Mo2S2SeTe, sheet
functional: G0W0+BSE
binding energy of the first direct exciton: 0.491 eV
energy of the first bright exciton: 1.748 eV

BeNa2GeS4 (I-4)
functional: HSE06+BSE
binding energy of the first direct exciton: 0.766 eV
energy of the first bright exciton: 3.796 eV
absorption edge at α = 10 μm⁻¹: 3.659 eV
power reflection coefficient at 589 nm: 15.97 %
optical constant n at 589 nm: 2.331

CaSiN2 (I-42d)
functional: HSE06+BSE
binding energy of the first direct exciton: 0.649 eV
energy of the first bright exciton: 4.892 eV
refractive index n at 589 nm with electron-hole interaction: 2.222

B1 BeO
functional: G0W0+BSE
binding energy of the first direct exciton: 0.635 eV
energy of the first bright exciton: 11.11 eV
refractive index n at 589 nm with electron-hole interaction: 1.916
expt.: BeO (P63mc): refractive index = 1.724 (at 589 nm); BeO (wurtzite, P63mc): exciton binding energy = 175 meV

IF5 (Cmc21), at 3 gigapascals
functional: G0W0+BSE
binding energy of the first direct exciton: 2.137 eV
energy of the first bright exciton: 6.061 eV
refractive index n at 589 nm with electron-hole interaction: 1.590

ZnWO4 (P2/c), +2.4% uniaxial strain along [001]
functional: G0W0+BSE
binding energy of the first direct exciton: 0.413 eV
energy of the first bright exciton: 4.486 eV
refractive index n at 589 nm with electron-hole interaction: 2.298
expt.: unstrained ZnWO4 (P2/c): refractive index = 2.19 (single crystal, at 633 nm)

ZnF2 (Fm-3m)
functional: HSE06+BSE
binding energy of the first direct exciton: 0.934 eV
refractive index n at 589 nm with electron-hole interaction: 1.631
expt.: ZnF2 (rutile, P42/mnm): refractive index = 1.497 (single crystal)

YScAl2O6 (Pmn21)
functional: HSE06+BSE
binding energy of the first direct exciton: 0.941 eV
energy of the first bright exciton: 5.963 eV
refractive index n at 589 nm with electron-hole interaction: 2.047

Mg2C3 (Pnnm), -1% equibiaxial strain in (001)
functional: HSE06+BSE
binding energy of the first direct exciton: 0.699 eV
energy of the first bright exciton: 3.050 eV
refractive index n at 589 nm with electron-hole interaction: 2.603

CH3N3O2Se (P-1), at 2 GPa
functional: HSE06+BSE
binding energy of the first direct exciton: 2.808 eV
energy of the first bright exciton: 3.449 eV

Na2ZnCl4 (Cmmm)
functional: HSE06+BSE
binding energy of the first direct exciton: 1.356 eV
energy of the first bright exciton: 4.865 eV
refractive index n at 589 nm with electron-hole interaction: 1.819

La2PbHfO6 (R3)
functional: HSE06+BSE
remark: doubtful
binding energy of the first direct exciton: 0.521 eV
energy of the first bright exciton: 3.724 eV
absorption edge at α = 10 μm⁻¹: 3.648 eV
power reflection coefficient at 589 nm: 14.84 %
optical constant n at 589 nm: 2.253

zircon-type LuVO4 (I41/amd), under uniaxial strain of +2% in the [110] direction, other dimensions fixed
functional: HSE06+BSE
remark: doubtful
binding energy of the first direct exciton: 1.102 eV
energy of the first bright exciton: 3.979 eV
refractive index n at 589 nm with electron-hole interaction: 2.185

BaMgSeSO8 (R3), at 7.5 gigapascals
functional: HSE06+BSE
binding energy of the first direct exciton: 1.952 eV
energy of the first bright exciton: 5.878 eV
refractive index n at 589 nm with electron-hole interaction: 1.781

LuScO4 (Cm)
functional: HSE06+BSE
remark: doubtful
binding energy of the first direct exciton: 1.377 eV
energy of the first bright exciton: 4.142 eV
refractive index n at 589 nm with electron-hole interaction: 2.090